When AlCo<sub>2</sub>Fe<sub>2</sub> (space group R-3m, #166) is calculated with DFT (LDA), the magnetic moment is 7.51 μB/formula unit.

We ran DFT-r2SCAN on O<sub>6</sub>Ra<sub>2</sub>TaZr (space group R-3m, #166) and found that its net moment is 0.00 μB/formula unit.

We ran DFT-r2SCAN on Ca2Co7P4 (space group Pmn21) and found that its net moment per formula unit is 0.00 μB.

When cubic Laves phase Rh<sub>2</sub>Sm is calculated with LAK (remark: 4f moments left out), the net magnetic moment is 0.00 μB per formula unit.

When GaLaO<sub>6</sub>Te (space group P-31c, #163) is calculated with DFT-r2SCAN, the magnetic moment is 0.00 μB per formula unit.

We ran DFT-r2SCAN on Ca2NiH6 (space group Fm-3m) and found that its net moment is 0.00 μB/formula unit.

When TeO2 (space group P21/c) is calculated with r2SCAN+D4, the total moment μ<sub>tot</sub> is 0.00 μB per formula unit.

We ran r2SCAN+U on MoO<sub>7</sub>P<sub>2</sub> (space group C2, #5) and found that its total magnetic moment per formula unit is 0.00 μB.

When Lu3PdPt2Sn3 (space group P-62m) is calculated with DFT-r2SCAN, the magnetic moment is 0.00 μB per formula unit.

We ran DFT-r2SCAN on Ba<sub>2</sub>FeO<sub>6</sub>Os (space group P6<sub>3</sub>mc, #186) and found that its total spin moment is 2.0 μB/formula unit.

When AgLaO<sub>3</sub> (space group R-3c, #167) is calculated with r2SCAN+rVV10 (remark: the magnetic order is undecided), the magnetic moment is 0.00 μB/formula unit.

We ran r2SCAN+rVV10 on CsGeSe<sub>3</sub> (space group P-1, #2) and found that its total moment μ<sub>tot</sub> is 0.00 μB per formula unit.

When As<sub>7</sub>Se<sub>18</sub>Tb<sub>19</sub> (space group Cm, #8) is calculated with r2SCAN+rVV10 (remark: 4f moments left out), the magnetic moment per formula unit is 0.00 μB.

We ran DFT-PBEsol on As<sub>2</sub>SSc<sub>3</sub> (space group Immm, #71) and found that its magnetic moment is 0.00 μB per formula unit.

We ran DFT-PBEsol on BCaOs (space group P4/nmm, #129) and found that its total magnetic moment is 0.00 μB/formula unit.

When Al<sub>3</sub>GaNi<sub>3</sub>Si<sub>2</sub> (space group I-4m2, #119) is calculated with DFT-r2SCAN, the net magnetic moment is 0.00 μB/formula unit.